DFT results

With r2SCAN+rVV10, we obtain for fluorite-type barium bromide a unit cell volume (12 atoms) of 450.1 Å³.

With DFT (PBEsol), we obtain for Hg7CdTe8 (C2/m) a unit cell volume of 868.8 Å³ and a number of formula units Z of 2.

With CHGNet 0.3.0 (machine-learned potential), we obtain for CoK2F6 (Fm-3m) a volume of the unit cell (Z = 4) of 570.3 Å³.

With PET-OMat-S (machine-learned potential), we obtain for Al5Ni2Co2Rh (P4/mmm) a unit cell volume of 121.8 Å³ and a number of atoms in the cell of 10.